Calculated properties

crystal & method & remark & result \\
\hline
non-crystalline B$_{0.53}$Si$_{0.47}$O$_{0.78}$N$_{0.64}$ & r2SCAN+rVV10 & a learned potential made the glass & average Born effective charge of B 2.06 e; average Born effective charge of N -2.01 e; average Born effective charge of O -1.74 e; average Born effective charge of Si 3.28 e \\
non-crystalline Ga$_2$O$_3$–ZnO (48.1 mol% Ga$_2$O$_3$, 51.9 mol% ZnO) & r2SCAN+rVV10 & a learned potential made the glass & average Born effective charge of Ga 2.89 e; average Born effective charge of O -1.98 e; average Born effective charge of Zn 2.11 e \\
non-crystalline Ta$_2$O$_5$–ZrO$_2$–SiO$_2$ (48.1 mol% Ta$_2$O$_5$, 40 mol% ZrO$_2$, 11.9 mol% SiO$_2$) & r2SCAN+rVV10 & a learned potential made the glass & average Born effective charge of O -2.46 e; average Born effective charge of Si 3.87 e; average Born effective charge of Ta 6.06 e; average Born effective charge of Zr 5.48 e \\
non-crystalline HfO$_2$–ZrO$_2$–Al$_2$O$_3$ (45.7 mol% HfO$_2$, 40 mol% ZrO$_2$, 14.3 mol% Al$_2$O$_3$) & r2SCAN+rVV10 & a learned potential made the glass & average Born effective charge of Al 3.04 e; average Born effective charge of Hf 4.91 e; average Born effective charge of O -2.39 e; average Born effective charge of Zr 5.04 e \\
amorphous Zn54Ga23In23 oxide & r2SCAN+rVV10 & a learned potential made the glass & average Born effective charge of Ga 2.85 e; average Born effective charge of In 3.17 e; average Born effective charge of O -2.05 e; average Born effective charge of Zn 2.10 e \\
non-crystalline Ga$_2$O$_3$–MgO (83.5 mol% Ga$_2$O$_3$, 16.5 mol% MgO) & r2SCAN+rVV10 & a learned potential made the glass & average Born effective charge of Ga 2.91 e; average Born effective charge of Mg 2.13 e; average Born effective charge of O -1.95 e \\
non-crystalline HfO$_2$–Al$_2$O$_3$–SiO$_2$ (80.9 mol% HfO$_2$, 9.3 mol% Al$_2$O$_3$, 9.8 mol% SiO$_2$) & r2SCAN+rVV10 & a learned potential made the glass & average Born effective charge of Al 3.01 e; average Born effective charge of Hf 4.87 e; average Born effective charge of O -2.33 e; average Born effective charge of Si 3.62 e \\
non-crystalline B$_2$O$_3$–MgO (36.1 mol% B$_2$O$_3$, 63.9 mol% MgO) & r2SCAN+rVV10 & a learned potential made the glass & average Born effective charge of B 2.08 e; average Born effective charge of Mg 2.05 e; average Born effective charge of O -1.63 e \\
non-crystalline Si$_{0.68}$Al$_{0.32}$O$_{0.75}$N$_{0.72}$ & r2SCAN+rVV10 & a learned potential made the glass & average Born effective charge of Al 2.83 e; average Born effective charge of N -2.24 e; average Born effective charge of O -1.93 e; average Born effective charge of Si 3.19 e \\
non-crystalline La$_2$O$_3$–ZrO$_2$–Ta$_2$O$_5$ (37.9 mol% La$_2$O$_3$, 57.1 mol% ZrO$_2$, 5 mol% Ta$_2$O$_5$) & r2SCAN+rVV10 & a learned potential made the glass & average Born effective charge of La 4.19 e; average Born effective charge of O -2.62 e; average Born effective charge of Ta 6.05 e; average Born effective charge of Zr 4.96 e \\
non-crystalline ZnO–In$_2$O$_3$–Ga$_2$O$_3$–SnO$_2$ (74.3 mol% ZnO, 12 mol% In$_2$O$_3$, 7.8 mol% Ga$_2$O$_3$, 6 mol% SnO$_2$) & r2SCAN+rVV10 & a learned potential made the glass & average Born effective charge of Ga 2.90 e; average Born effective charge of In 3.17 e; average Born effective charge of O -2.07 e; average Born effective charge of Sn 3.97 e; average Born effective charge of Zn 2.12 e \\
non-crystalline Ta$_2$O$_5$–La$_2$O$_3$–Al$_2$O$_3$ (77 mol% Ta$_2$O$_5$, 12 mol% La$_2$O$_3$, 11 mol% Al$_2$O$_3$) & r2SCAN+rVV10 & a learned potential made the glass & average Born effective charge of Al 3.19 e; average Born effective charge of La 4.46 e; average Born effective charge of O -2.37 e; average Born effective charge of Ta 5.85 e \\